Computed values

Crystal  Symmetry  Method  Result
MoPaPb2O6  C2/m, No. 12  r²SCAN+U  hole mass 14° off the a-axis 1.4 mₑ; hole mass along the b-axis 3.7 mₑ; hole effective mass at 14° from the c* axis 4.7 mₑ
CeAg3Cs2F12  C2, No. 5  DFT-r2SCAN  hole mass along the b-axis 3.3 mₑ; hole mass along the a-axis 3.9 mₑ
TiGeTe4  Cmc2_1, No. 36  r²SCAN+rVV10  effective hole mass along the crystallographic c axis 0.39 mₑ; hole mass along the b-axis 0.83 mₑ; hole mass along the a-axis 0.84 mₑ
C2H5K2NO5S2  P2_1/c, No. 14  r²SCAN+rVV10  hole mass along the b-axis 20 mₑ; hole effective mass along a direction 16° from [10−1] 20 mₑ; [101] hole mass 25 mₑ